Computed values

compound, symmetry, method, remark, result
InGa3TeSe3, P3m1, PBE+D3(BJ), -, unit-cell volume 215.5 Å³; number of formula units Z 1; volume per atom 26.94 Å³
silver cobalt oxide (AgCoO₂), R3̄m, DFT (PBEsol), -, "unit-cell volume (hexagonal axes, 12 atoms) 124.4 Å³"
NiPtTa₆, Pm3̄, PET-OMat-S (machine-learned potential), -, unit-cell volume (8 atoms) 135.8 Å³
C₃NZr₄, Pm3̄m, rev-vdW-DF2, -, unit-cell volume 102.8 Å³; number of formula units Z 1
Au₂Pt, I4/mmm, DFT (r2SCAN), -, unit-cell volume 100.2 Å³; number of formula units Z 2
α-vanadium pentoxide, -, r2SCAN+rVV10, -, unit-cell volume (Z = 2) 172.7 Å³; volume per atom 12.34 Å³
α-copper indium diselenide, -, N12, -, unit-cell volume 389.2 Å³; number of atoms in the cell 16; volume per atom 24.33 Å³
Ge₃Si₂Y₃, Fdd2, DFT (r2SCAN), -, unit-cell volume 1338 Å³; number of atoms in the cell 64
As₂B₃Ga₂N₃, Cm, MACE-MPA-0 (machine-learned potential), -, unit-cell volume (20 atoms) 225.3 Å³
tungsten diphosphide (WP₂), C2/m, DFT (PBE), -, unit-cell volume 178.1 Å³; number of atoms in the cell 12; volume per atom 14.84 Å³
AgAl₂Au₂Sr, C2/m, PET-OMat-S (machine-learned potential), -, unit-cell volume (Z = 2) 259.0 Å³
HfZrN2, R-3m, DFT (LDA), -, unit-cell volume (hexagonal axes) 136.4 Å³; number of atoms in the cell 12
hafnium diselenide (HfSe₂), P2₁/c, DFT (r2SCAN), -, unit-cell volume (Z = 4) 279.8 Å³; volume per atom 23.32 Å³
In₂O₆U, P3̄1m, DFT (r2SCAN), -, unit-cell volume (Z = 1) 118.1 Å³
Mg2V2O7, P-1, DFT (PBEsol), -, unit-cell volume 265.9 Å³; number of formula units Z 2
AlCoCuHf, P3̄m1, DFT (r2SCAN), -, unit-cell volume 117.4 Å³; number of formula units Z 2
Ba3Fe2O8, C2, DFT (r2SCAN), -, unit-cell volume (26 atoms) 403.3 Å³
B₆Hf₈In₂N₂PbTl, P3m1, DFT (r2SCAN), -, unit-cell volume (20 atoms) 297.0 Å³
GeMoZr, I4/mmm, DFT (r2SCAN), -, unit-cell volume 212.8 Å³; number of atoms in the cell 12
YSi2, P6/mmm, DFT (LDA), -, unit-cell volume 54.51 Å³; number of atoms in the cell 3; volume per atom 18.17 Å³
Cu₅Ge, Cmmm, DFT (LDA), -, unit-cell volume (Z = 2) 139.8 Å³; volume per atom 11.65 Å³
Y3CoAl3Sn2, P-62m, DFT (r2SCAN), -, unit-cell volume 192.1 Å³; number of formula units Z 1; volume per atom 21.34 Å³
Cd₄PbSe₅, Imm2, PET-MAD-S 1.6+D3(BJ) (machine-learned potential), -, unit-cell volume (Z = 2) 605.8 Å³
MoCuAl, Fmmm, HSEsol, -, unit-cell volume (24 atoms) 333.3 Å³
Rb2LaReN4, I-4, DFT (r2SCAN), -, unit-cell volume 343.5 Å³; number of atoms in the cell 16; volume per atom 21.47 Å³
Cu4ZnGa3, R-3m, HSE03, -, "unit-cell volume (hexagonal axes, Z = 3) 326.3 Å³"
Au₄Ti, I4/m, DFT (PBEsol), -, unit-cell volume 164.9 Å³; number of formula units Z 2
FeHg, P4/mmm, GAM, not the ground state; doubtful, unit-cell volume 36.18 Å³; number of atoms in the cell 2; volume per atom 18.09 Å³
CoCuIrTa, Pmmm, DFT (PBE), -, unit-cell volume (Z = 1) 54.23 Å³
O₆Sr₂TiZr, Fm3̄m, SevenNet-0 (machine-learned potential), -, unit-cell volume 538.3 Å³; number of formula units Z 4
spinel titanium disulfide, -, DFT (PBEsol), -, unit-cell volume (Z = 16) 888.1 Å³
wurtzite SiGe, P63mc, DFT (PBEsol), -, unit-cell volume 84.82 Å³; number of atoms in the cell 4